Computed values

| Formula | Space group | Theory | Remark | Result |
|---|---|---|---|---|
| Ba3Ti2O6 | I4/mmm | SevenNet-l3i5 (machine-learned potential) | - | unit-cell volume 359.3 Å³; number of atoms in the cell 22 |
| Au3BiS4 | I-42m | DFT-PBEsol | doubtful: two programs disagree under PBEsol | unit cell volume 378.5 Å³; number of formula units Z 2 |
| Ti2TaVGe2 | Immm | SG4 | - | volume of the conventional unit cell 187.0 Å³; number of formula units Z 2; volume per atom 15.58 Å³ |
| IrO(OH) | Pmn21 | r2SCAN+D4 | - | unit-cell volume (Z = 2) 67.12 Å³ |
| KBrO4 | Pnma | DFT-r2SCAN | - | volume of the conventional unit cell (24 atoms) 393.4 Å³ |
| bismuth silicon oxide | I23 | r2SCANh | - | cell volume V (66 atoms) 1038 Å³ |
| BaZnSbTe4 | P21/m | DFT-r2SCAN | - | conventional cell volume 480.8 Å³; number of atoms in the cell 14; volume per atom 34.34 Å³ |
| hcp osmium | - | PW91 | - | volume of the unit cell 28.63 Å³; number of atoms in the cell 2; volume per atom 14.31 Å³ |